First-principles data

Crystal  Space group  Method  Result
HfO<sub>8</sub>Si<sub>2</sub>Ti  #119  DFT-PBEsol  unit-cell volume 245.4 Å³; number of formula units Z 2
AgCsS  #129  MACE-MPA-0 (machine-learned potential)  unit cell volume (Z = 2) 177.0 Å³; volume per atom 29.50 Å³
GeO<sub>4</sub>Sn<sub>3</sub>  #8  rev-vdW-DF2  unit cell volume 273.0 Å³; number of formula units Z 2; volume per atom 17.06 Å³
La2SnTe3  P-4m2  DFT (r2SCAN)  volume of the unit cell (6 atoms) 193.0 Å³
ZrNb2ReS8  P3m1  rev-vdW-DF2  unit cell volume (12 atoms) 234.8 Å³
dhcp palladium  -  hybrid DFT (HSE06)  conventional cell volume (4 atoms) 59.86 Å³
Hf2CoCu3Al2  P3m1  MACE-MPA-0 (machine-learned potential)  unit cell volume (Z = 1) 120.5 Å³; volume per atom 15.06 Å³
zinc metasilicate (ZnSiO<sub>3</sub>)  #62  rigid-ion Morse (force field)  volume of the unit cell (20 atoms) 171.3 Å³
GaIn<sub>3</sub>Mg<sub>2</sub>O<sub>8</sub>  #160  DFT (r2SCAN)  cell volume V (hexagonal axes) 506.5 Å³; number of atoms in the cell 42
Cr<sub>2</sub>KLaO<sub>8</sub>  #14  DFT (r2SCAN)  volume of the conventional unit cell 719.5 Å³; number of atoms in the cell 48; volume per atom 14.99 Å³
Ga<sub>4</sub>InO<sub>12</sub>Sc<sub>3</sub>  #12  DFT (r2SCAN)  cell volume V (40 atoms) 445.0 Å³
Hf<sub>3</sub>O<sub>8</sub>Zr  #1  DFT (r2SCAN)  unit cell volume 134.3 Å³; number of formula units Z 1
Ag<sub>3</sub>AlSn<sub>2</sub>Sr<sub>6</sub>  #5  DFT (r2SCAN)  cell volume V (Z = 2) 797.9 Å³
CsMnBr3  P63/mmc  MS2  cell volume 330.3 Å³; number of atoms in the cell 10; volume per atom 33.03 Å³
AuEr  #221  vdW-DF2  unit cell volume 49.04 Å³; number of atoms in the cell 2; volume per atom 24.52 Å³
LuAlO3  Pnma  r²SCAN+rVV10  unit cell volume 197.8 Å³; number of formula units Z 4
MoN<sub>2</sub>Ru  #166  PET-OMat-S (machine-learned potential)  unit cell volume (hexagonal axes, Z = 3) 117.9 Å³; volume per atom 9.825 Å³
NaSbTe2  Cc  r²SCAN+rVV10  unit-cell volume (Z = 4) 520.3 Å³
BaO<sub>6</sub>PbSn<sub>2</sub>  #38  MACE-MPA-0 (machine-learned potential)  unit cell volume (Z = 2) 289.9 Å³
C<sub>8</sub>H<sub>14</sub>K<sub>2</sub>O<sub>12</sub>  #14  r²SCAN+rVV10  conventional cell volume 686.9 Å³; number of atoms in the cell 72
BaGeSc  #129  DFT (r2SCAN)  cell volume V 178.3 Å³; number of atoms in the cell 6; volume per atom 29.71 Å³
CoFe  #65  MEAM (force field)  conventional cell volume (Z = 2) 45.66 Å³
AlAs<sub>2</sub>GaIn<sub>2</sub>P<sub>2</sub>  #5  DFT-PBEsol  unit-cell volume 383.7 Å³; number of atoms in the cell 16
AlF<sub>6</sub>KLi<sub>2</sub>  #149  DFT (r2SCAN)  cell volume (Z = 1) 130.3 Å³; volume per atom 13.03 Å³